Simulation summary

Within harmonic phonons in HSE06 (as a correction to r2SCAN's), BaY2O4 (space group Pnma) is found to have a root-mean-square displacement of O along one axis at 298 K by HSE06 of 0.082 Å and a mean frequency of O's phonons by HSE06 of 359 cm⁻¹.